DFT results

1. orthorhombic Mn$_{6}$Fe$_{4}$Ge$_{5}$Si (Amm2), H interstitial: r2SCAN H–host binding energy for a single guest atom -0.11 eV, effective volume of one added hydrogen atom -0.9 Å3, change in total magnetization of the cell upon insertion of one H atom -1.07 Bohr magnetons, net magnetic moment reduction caused by one added H atom 1.07 Bohr magnetons
2. tetragonal Re$_{7}$OsAl$_{8}$Si$_{8}$ (I4mm), H interstitial: r2SCAN H–host binding energy for a single guest atom -1.56 eV, effective volume of one added hydrogen atom 4.9 Å3, change in total magnetization of the cell upon insertion of one H atom 0.00 Bohr magnetons